Computed values

orthorhombic HfZr2NiCu2In3 in Amm2
functional: DFT (r2SCAN)
mean interband ε″ (800–2500 nm): 34

orthorhombic Ba2CaPd3O6 in Fmmm, Pd antisite on the Ca site
functional: r2SCAN with HSE06 band edges
(+/0) thermodynamic transition level above the valence band edge: 0.68 eV
(+/0) thermodynamic transition level below the conduction band edge: 2.38 eV
(0/-) thermodynamic transition level above the valence band edge: 1.57 eV
(0/-) thermodynamic transition level below the conduction band edge: 1.49 eV
(-/2-) thermodynamic transition level above the valence band edge: 2.37 eV
(-/2-) thermodynamic transition level below the conduction band edge: 0.69 eV

orthorhombic ordered Zr0.5Ti0.5O2 in P21212
functional: DFT (r2SCAN)
conduction-band effective mass: 5.30 m₀

monoclinic AgNb2PS10 in C2/c
functional: r2SCAN+rVV10
volume per atom: 21.5 Å³/atom

rhombohedral ScNbC2 in R-3m
functional: DFT (PBEsol)
Debye temperature from elastic wave velocities: 792.3 K

dinickel silicide (101) (Pnma) grown on boron nitride (0001) (P63/mmc)
functional: r2SCAN+rVV10
minimum atom–atom distance between film and substrate: 2.31 angstrom
dipole-induced potential shift at the interface: 1.34 eV

hexagonal SrPt3Si2 in P63/mmc
functional: DFT (r2SCAN)
average Bader volume of Sr: 18.8 Å3
average Bader volume of Pt: 22.2 Å3
average Bader volume of Si: 13.0 Å3

tetragonal LaIn(AsO4)2 in I-4
functional: DFT (r2SCAN)
number of electrons in occupied 5d states per La atom: 1.1
normalized first moment of the occupied La 5d projected density of states about the VBM: -3.00 eV
number of electrons in occupied 4f states per La atom: 0.2
normalized first moment of the occupied La 4f projected density of states about the VBM: -1.96 eV
number of electrons in occupied 5s states per In atom: 0.6
normalized first moment of the occupied In 5s projected density of states about the VBM: -5.24 eV